DFT-r2SCAN run on wolframite-type magnesium molybdate (P2/c, #13) finished: bandgap pressure coefficient α_P = 2.8 meV/GPa, calculated band-gap deformation potential dE_g/d ln V = -0.40 eV, calculated change in the smallest direct energy gap per unit volumetric strain = -0.80 eV, bulk modulus B = 141 GPa
DFT-r2SCAN run on Rb2HgB9Se9 (P-1, #2) finished: bandgap pressure coefficient α_P = -17.2 meV/GPa, calculated band-gap deformation potential dE_g/d ln V = 0.18 eV, calculated change in the smallest direct energy gap per unit volumetric strain = -0.12 eV, bulk modulus B = 10.5 GPa
r2SCAN+U run on NiPd2O2(SeO4) (C2/c, #15) finished: bandgap pressure coefficient α_P = 17.7 meV/GPa, calculated band-gap deformation potential dE_g/d ln V = -2.51 eV, calculated change in the smallest direct energy gap per unit volumetric strain = -3.03 eV, slope of ln(magnetic moment) vs. ln(volume) = 0.06, bulk modulus B = 142 GPa
DFT-r2SCAN run on Ca2AuP (P2_1/m, #11) finished: bandgap pressure coefficient α_P = -19.2 meV/GPa, calculated band-gap deformation potential dE_g/d ln V = 1.10 eV, calculated change in the smallest direct energy gap per unit volumetric strain = 1.75 eV, bulk modulus B = 57.2 GPa
DFT-r2SCAN run on Sc2P3N7 (P-421m) finished: bandgap pressure coefficient α_P = 17.0 meV/GPa, calculated band-gap deformation potential dE_g/d ln V = -3.29 eV, calculated change in the smallest direct energy gap per unit volumetric strain = -5.04 eV, bulk modulus B = 194 GPa
r2SCAN+rVV10 run on Ba2Sr2BiSbO (I4mm, #107) finished: bandgap pressure coefficient α_P = -53.9 meV/GPa, calculated band-gap deformation potential dE_g/d ln V = 2.18 eV, calculated change in the smallest direct energy gap per unit volumetric strain = 2.18 eV, bulk modulus B = 40.4 GPa
DFT-r2SCAN run on SrMgF4 (strontium magnesium fluoride) (Cmcm, #63) finished: bandgap pressure coefficient α_P = 124 meV/GPa, calculated band-gap deformation potential dE_g/d ln V = -6.58 eV, calculated change in the smallest direct energy gap per unit volumetric strain = -6.89 eV, bulk modulus B = 53.2 GPa
DFT-r2SCAN run on Ca3HfSi2O9 (P2_1/c, #14) finished: bandgap pressure coefficient α_P = 35.5 meV/GPa, calculated band-gap deformation potential dE_g/d ln V = -4.08 eV, calculated change in the smallest direct energy gap per unit volumetric strain = -4.43 eV, bulk modulus B = 115 GPa
r2SCAN+rVV10 run on C12H6O2S2 (P2_1/c, #14) finished: bandgap pressure coefficient α_P = -123 meV/GPa, calculated band-gap deformation potential dE_g/d ln V = 1.53 eV, calculated change in the smallest direct energy gap per unit volumetric strain = 1.51 eV, bulk modulus B = 12.5 GPa
DFT-r2SCAN run on Bi2GaTaO7 (Imma, #74) finished: bandgap pressure coefficient α_P = 0.3 meV/GPa, calculated band-gap deformation potential dE_g/d ln V = -0.05 eV, calculated change in the smallest direct energy gap per unit volumetric strain = -0.05 eV, bulk modulus B = 182 GPa
r2SCAN+U run on Ba2Ni2ClF7 (P2_1/m, #11) finished: bandgap pressure coefficient α_P = 12.8 meV/GPa, calculated band-gap deformation potential dE_g/d ln V = -0.85 eV, calculated change in the smallest direct energy gap per unit volumetric strain = -1.29 eV, slope of ln(magnetic moment) vs. ln(volume) = 0.02, bulk modulus B = 66.7 GPa
DFT-r2SCAN run on BaB4O7 (barium tetraborate) (Pmn2_1, #31) finished: bandgap pressure coefficient α_P = 34.4 meV/GPa, calculated band-gap deformation potential dE_g/d ln V = -5.82 eV, calculated change in the smallest direct energy gap per unit volumetric strain = -6.66 eV, bulk modulus B = 169 GPa
DFT-r2SCAN run on VCoAs (Pnma) finished: bandgap pressure coefficient α_P = -0.5 meV/GPa, calculated band-gap deformation potential dE_g/d ln V = 0.09 eV, calculated change in the smallest direct energy gap per unit volumetric strain = 0.95 eV, slope of ln(magnetic moment) vs. ln(volume) = 2.23, bulk modulus B = 170 GPa
DFT-r2SCAN run on CaGeIrO5 (C2/c, #15) finished: bandgap pressure coefficient α_P = -4.2 meV/GPa, calculated band-gap deformation potential dE_g/d ln V = 0.48 eV, calculated change in the smallest direct energy gap per unit volumetric strain = 1.06 eV, slope of ln(magnetic moment) vs. ln(volume) = 2.40, bulk modulus B = 115 GPa
DFT-r2SCAN run on Rb2CuRhCl6 (Fm-3m) finished: bandgap pressure coefficient α_P = 0.7 meV/GPa, calculated band-gap deformation potential dE_g/d ln V = -0.03 eV, calculated change in the smallest direct energy gap per unit volumetric strain = -0.29 eV, bulk modulus B = 44.2 GPa
r2SCAN+U run on Sr4FeSbO8 (Cmmm, #65) finished: bandgap pressure coefficient α_P = 6.4 meV/GPa, calculated band-gap deformation potential dE_g/d ln V = -0.80 eV, calculated change in the smallest direct energy gap per unit volumetric strain = -0.96 eV, slope of ln(magnetic moment) vs. ln(volume) = 0.02, bulk modulus B = 125 GPa
DFT-r2SCAN run on Cs2LiVO4 (Cmc2_1, #36) finished: bandgap pressure coefficient α_P = 13.8 meV/GPa, calculated band-gap deformation potential dE_g/d ln V = -0.44 eV, calculated change in the smallest direct energy gap per unit volumetric strain = -0.53 eV, bulk modulus B = 31.9 GPa
r2SCAN+U run on Ba2Co(AsO4)2 (P-1, #2) finished: bandgap pressure coefficient α_P = 2.8 meV/GPa, calculated band-gap deformation potential dE_g/d ln V = -0.15 eV, calculated change in the smallest direct energy gap per unit volumetric strain = -0.02 eV, slope of ln(magnetic moment) vs. ln(volume) = -0.01, bulk modulus B = 54.9 GPa
r2SCAN+rVV10 run on CsTlBr3 (R-3, #148) finished: bandgap pressure coefficient α_P = -114 meV/GPa, calculated band-gap deformation potential dE_g/d ln V = 2.10 eV, calculated change in the smallest direct energy gap per unit volumetric strain = 1.97 eV, bulk modulus B = 18.5 GPa
r2SCAN+rVV10 run on Sr6N2Te3 (R-3c) finished: bandgap pressure coefficient α_P = 69.3 meV/GPa, calculated band-gap deformation potential dE_g/d ln V = -3.00 eV, calculated change in the smallest direct energy gap per unit volumetric strain = -3.00 eV, bulk modulus B = 43.4 GPa
DFT-r2SCAN run on MnV4S8 (P6_3/mmc, #194) finished: bandgap pressure coefficient α_P = -37.6 meV/GPa, calculated band-gap deformation potential dE_g/d ln V = 2.04 eV, calculated change in the smallest direct energy gap per unit volumetric strain = 2.00 eV, slope of ln(magnetic moment) vs. ln(volume) = 1.36, bulk modulus B = 54.2 GPa
DFT-r2SCAN run on Rb2SeO4 (rubidium selenate) (Pnma, #62) finished: bandgap pressure coefficient α_P = 105 meV/GPa, calculated band-gap deformation potential dE_g/d ln V = -2.83 eV, calculated change in the smallest direct energy gap per unit volumetric strain = -2.83 eV, bulk modulus B = 27.0 GPa
DFT-r2SCAN run on TbS2 (terbium disulfide) (P2_1/c, #14) (remark: 4f levels left out) finished: bandgap pressure coefficient α_P = -52.9 meV/GPa, calculated band-gap deformation potential dE_g/d ln V = 4.58 eV, calculated change in the smallest direct energy gap per unit volumetric strain = 3.62 eV, bulk modulus B = 86.5 GPa
r2SCAN+U run on CoAl2O4 (Fd-3m) finished: bandgap pressure coefficient α_P = -2.7 meV/GPa, calculated band-gap deformation potential dE_g/d ln V = 0.57 eV, calculated change in the smallest direct energy gap per unit volumetric strain = 0.51 eV, slope of ln(magnetic moment) vs. ln(volume) = 0.04, bulk modulus B = 211 GPa